compound & space group & theory & result \\
\hline
GeSi$_7$ & #38 & PET-OMAD-S (machine-learned potential) & conventional cell volume 325.1 Å³; number of formula units Z 2; volume per atom 20.32 Å³ \\
Ti$_4$NbN$_5$ & #87 & r2SCAN & cell volume V 195.0 Å³; number of atoms in the cell 20 \\
NbAu & #123 & BEEF-vdW & unit cell volume 35.80 Å³; number of atoms in the cell 2; volume per atom 17.90 Å³ \\
Rb6Fe2Ge5As7 & R3m & PBEsol & volume of the conventional unit cell (hexagonal axes, 60 atoms) 1587 Å³ \\
Pt$_2$NiAl$_3$ & #122 & SevenNet-l3i5 (machine-learned potential) & volume of the unit cell 412.2 Å³; number of formula units Z 4 \\
ZrTi$_4$CoSb$_2$ & #140 & r2SCAN & volume of the unit cell (Z = 4) 583.0 Å³ \\
RbGeVTe$_3$ & #11 & r2SCAN+rVV10 & cell volume 379.8 Å³; number of formula units Z 2 \\
Zr$_2$Nb$_2$B$_3$ & #12 & PBEsol & volume of the unit cell (Z = 2) 206.2 Å³; volume per atom 14.73 Å³ \\
BaSiN$_2$ & #64 & LDA & cell volume V 465.3 Å³; number of formula units Z 8; volume per atom 14.54 Å³ \\
NbC & P-6m2 & PET-OMAD-S (machine-learned potential) & unit cell volume (Z = 1) 22.65 Å³ \\
NiAgCu$_4$ & #8 & RPBE & conventional cell volume (12 atoms) 159.3 Å³ \\
SnS & P4/nmm & rev-vdW-DF2 & volume of the conventional unit cell (Z = 2) 100.6 Å³ \\
Ca2Rh3Si5 & C2/c & r2SCAN & conventional cell volume 657.2 Å³; number of formula units Z 4 \\
Pd$_2$NiSn & #123 & TM & unit cell volume 59.07 Å³; number of atoms in the cell 4; volume per atom 14.77 Å³ \\
CoAuIn2Al2 & R-3m & r2SCAN & volume of the unit cell (hexagonal axes, 18 atoms) 348.3 Å³; volume per atom 19.35 Å³ \\
Nb$_4$Ni$_3$Rh$_5$ & #6 & r2SCAN & cell volume V 172.8 Å³; number of atoms in the cell 12 \\
argyrodite Cu$_7$PS$_6$ & #198 & r2SCAN & unit cell volume (Z = 4) 888.7 Å³; volume per atom 15.87 Å³ \\
Sr$_3$InO & #221 & r2SCAN & unit-cell volume 141.1 Å³; number of formula units Z 1 \\
Na$_3$NiO$_3$ & #36 & r2SCAN & unit cell volume (Z = 4) 365.1 Å³ \\
SrCaZn$_4$Bi$_4$ & #10 & PBEsol & unit cell volume (10 atoms) 275.5 Å³; volume per atom 27.55 Å³ \\
BaMg$_2$AgZn & #107 & r2SCAN & unit cell volume 263.1 Å³; number of formula units Z 2 \\
Ti2Pt3 & Cmcm & EAM (force field) & cell volume V (20 atoms) 319.0 Å³; volume per atom 15.95 Å³ \\
BaCa2Zn11 & Immm & HSE06 & cell volume V 555.5 Å³; number of atoms in the cell 28; volume per atom 19.84 Å³ \\
InAlPSb & #160 & HSE06 & unit cell volume (hexagonal axes) 657.3 Å³; number of formula units Z 6 \\